- HfMnRhNi (space group F-43m): PET-OMat-S (machine-learned potential) unit cell volume 240.9 Å³, number of atoms in the cell 16
- Ga2AlP2As (space group P3m1): PBE conventional cell volume (6 atoms) 130.5 Å³
- ZnSc3Ga5TiO15 (space group C2/m): r2SCAN cell volume V (Z = 4) 1138 Å³, volume per atom 11.38 Å³
- BeCdSn2Bi4 (space group I-4): PET-OMAD-S (machine-learned potential) unit cell volume 537.4 Å³, number of atoms in the cell 16, volume per atom 33.59 Å³
- Pb5SeTe4 (space group C2/m): PBE cell volume (20 atoms) 685.2 Å³
- Na2ZnSn2S6 (space group Fdd2): r2SCAN0 volume of the unit cell 2250 Å³, number of atoms in the cell 88
- K2CdCl4 (space group C2/m): PBEsol unit cell volume 373.2 Å³, number of formula units Z 2
- alpha-cristobalite germanium dioxide (space group P41212): PET-OMAD-S (machine-learned potential) conventional cell volume 177.8 Å³, number of formula units Z 4
- HfZr2O6 (space group P-31m): r2SCAN unit cell volume (Z = 1) 112.7 Å³
- Ba2Pd2P2H (space group P21): r2SCAN cell volume V (14 atoms) 308.3 Å³
- B2 AuMn: PET-OMat-S (machine-learned potential) (remark: not the ground state) volume of the unit cell 33.13 Å³, number of atoms in the cell 2
- Ba3Zn2Sb4 (space group C2/m): HSE06 conventional cell volume 604.6 Å³, number of atoms in the cell 18
- YTe2 (space group P4/nmm): PBEsol unit cell volume 168.1 Å³, number of formula units Z 2, volume per atom 28.01 Å³
- In36TcTe18Se17 (space group P3m1): r2SCAN cell volume 2381 Å³, number of formula units Z 1
- Zr6In2N (space group Fm-3m): r2SCAN unit cell volume 730.7 Å³, number of formula units Z 4
- Ca3RhCu (space group P21/m): PBEsol unit cell volume 238.0 Å³, number of formula units Z 2